Computed values

When Na3Ce2MnSe6 (C2/m) is calculated with r2SCAN+rVV10, the average volume of sodium atoms by Bader partitioning is 9.6 Å^3, the average volume of cerium atoms by Bader partitioning is 19.9 Å^3, the average volume of manganese atoms by Bader partitioning is 13.3 Å^3 and the average volume of selenium atoms by Bader partitioning is 36.8 Å^3.
When ScMgInSn (Pmmm, No. 47) is calculated with r2SCAN meta-GGA, the average volume of scandium atoms by Bader partitioning is 13.5 Å^3, the average volume of magnesium atoms by Bader partitioning is 7.5 Å^3, the average volume of indium atoms by Bader partitioning is 32.1 Å^3 and the average volume of tin atoms by Bader partitioning is 35.5 Å^3.
When Ti8IrPd3 (P4/mmm, No. 123) is calculated with r2SCAN meta-GGA, the average volume of iridium atoms by Bader partitioning is 22.7 Å^3 and the average volume of palladium atoms by Bader partitioning is 21.4 Å^3.
When MgIr5 (R32, No. 155) is calculated with r2SCAN meta-GGA, the average volume of magnesium atoms by Bader partitioning is 4.6 Å^3 and the average volume of iridium atoms by Bader partitioning is 16.3 Å^3.